Formula & Space group & measured & Method & Remark & E$_{form}$ [eV atom⁻¹] \\
\hline
tetragonal FeCs$_3$Se$_4$ & #139 & - & LDA & not the ground state; doubtful: it includes the strain energy of another functional's geometry & -0.58 \\
rhombohedral Ru$_2$Ba$_3$O$_9$ & #166 & - & r2SCAN & - & -2.03 \\
Ag3VO4 & P-43n & - & r2SCAN & - & -1.23 \\
orthorhombic K$_2$SO$_4$ & #62 & formation enthalpy = -1437.8 kJ/mol, or -2.1288 eV/atom (arcanite, 298 K) & HSEsol & - & -2.02 \\
dolomite-type MgSnB$_2$O$_6$ & - & - & r2SCAN & - & -2.52 \\
triclinic ordered TiS$_{0.5}$Se$_{1.5}$ & #2 & - & PET-MAD-S 1.6 (machine-learned potential) & doubtful: it includes the strain energy of another functional's geometry & -1.36 \\
orthorhombic Mn$_2$PtFe$_3$ & #65 & - & MACE-MPA-0 (machine-learned potential) & - & -0.03 \\
Mg8Pt4Pd2ZnIn & P2/m & - & PBEsol & - & -0.62 \\
LiBiSe2 & I41/amd & - & r2SCAN+rVV10 & - & -0.80 \\
HfFe2Ge & Fm-3m & - & PBEsol & - & -0.46 \\
triclinic CoAg$_3$Cl$_2$F$_6$ & #2 & - & r2SCAN+U & - & -1.36 \\
tetragonal CuY$_8$Ge$_5$ & #82 & - & r2SCAN & - & -0.83 \\
Y4PdSe2S & P2/m & - & r2SCAN & - & -1.78 \\
rhombohedral Y$_8$NSe$_4$S$_3$ & #166 & - & r2SCAN & - & -2.08 \\
monoclinic Hf$_2$BiYO$_7$ & #9 & - & r2SCAN & - & -3.24 \\
orthorhombic Mo$_2$WReSe$_8$ & #44 & - & PET-MAD-S 1.6 (machine-learned potential) & doubtful: it includes the strain energy of another functional's geometry & -0.57 \\